Simulation summary

With r²SCAN+U, we obtain for MnAlSiO5 (Pnnm) a mean onsite force constant of the manganese atoms of 375 N/m, a mean onsite force constant of the aluminum atoms of 351 N/m, a mean onsite force constant of the silicon atoms of 718 N/m and a mean onsite force constant of the oxygen atoms of 322 N/m.